| compound | space group | system | theory | remark | result |
|---|---|---|---|---|---|
| YSc5Al4 | P4/mmm | - | r²SCAN | metallic, and in good metals electrons carry most of the heat | PBEsol Wiedemann-Franz electronic thermal conductivity κel at room temperature 7.8 W/(m·K); bulk modulus divided by modulus of rigidity 1.71; longitudinal speed of sound 6.10 km/s; shear wave velocity 3.50 km/s; Debye velocity 3.89 km/s; Debye temp. 418 K; amorphous limit of the lattice thermal conductivity 0.95 W/(m·K) |
| Zr10Rh9CuSn2Bi8 | #81 | temperature: 900, bands: hse06, carriers: electrons, doping: 19 | r²SCAN's bands fitted to HSE06's (with spin-orbit coupling) | - | band gap used in the calculation (HSE06 with spin-orbit coupling) 0.91 eV |
| SrPt5Ge3 | #63 | - | r²SCAN | - | ε′(633 nm) -0.19; imaginary dielectric function ε2(633 nm) 18 |
| Rb2MgZn2S4 | #12 | - | HSE | - | computed Eg^dir 3.75 eV; computed band gap with SOC 3.75 eV |
| PtSnSb | P21/c | - | r²SCAN | - | interband contribution to ε2 at 3 eV 22; interband contribution to ε2 at 5 eV 7.3 |
| CsMgH3 | #166 | Cs vacancy, site 3a at 0 0 0, in equilibrium with the phases into which the crystal would decompose | r²SCAN with HSE06 band edges | further charges may be stable | defect formation energy with EF halfway between the VBM and CBM 2.19 eV |
| BaCaAgZn | Amm2 | - | r²SCAN | - | product of resistivity and electron mean free path along the least favourable axis 30.8 ×10⁻¹⁶ Ω m²; transport spin polarization -3 % |
| CdAt2 | P-3m1 | - | r²SCAN+rVV10 | - | energy spacing of the two uppermost valence bands 0.00 eV |
| MgTiN2 | P63/mmc | - | HSE | - | computed energy band gap 0.85 eV |
| BiSbTe | Pnma | - | r²SCAN with spin–orbit coupling | The undoped crystal's own electrons and holes change the coefficient by 10 μV/K or more up to 10²⁰ per cm³ at 300 K, up to 10²⁰ at 600 K and up to 10²¹ at 900 K, and the second set's often at heavier doping and lower temperature too. Those values, of which some even have their sign reversed, hang on the overlap, and on giving electrons and holes the same relaxation time. r2SCAN can close a real gap. HSE06 gives these bands no gap | intrinsic carrier concentration at room temperature 5.9e+19 cm⁻³; intrinsic carrier concentration at 600 K 1.1e+20 cm⁻³; intrinsic carrier concentration at 900 K 1.8e+20 cm⁻³ |
| Rh3Zn | #44 | - | GGA-PBEsol | - | average DOS within approximately ±0.2 eV of the Fermi level 0.692 states/eV per atom; Fermi velocity averaged over the Fermi surface 4.191 10⁵ m/s |
| Cu7Ag | P4/mmm | - | r²SCAN | - | phonon contribution to the Helmholtz free energy (T = 50 K) 29 meV per atom; phonon contribution to the Helmholtz free energy (T = 100 K) 26 meV per atom; phonon contribution to the Helmholtz free energy (T = 200 K) 7 meV per atom; phonon contribution to the Helmholtz free energy (T = 298 K) -24 meV per atom; phonon contribution to the Helmholtz free energy (T = 600 K) -159 meV per atom; phonon contribution to the Helmholtz free energy (T = 1000 K) -398 meV per atom |